Simulation summary

r2SCAN meta-GGA run on GaAl3 (C2/m, monoclinic) finished: unit cell volume = 129.3 Å³, number of formula units Z = 2
HSE06 hybrid DFT run on Ba2PbF6 (Immm, orthorhombic) finished: unit cell volume (Z = 2) = 344.0 Å³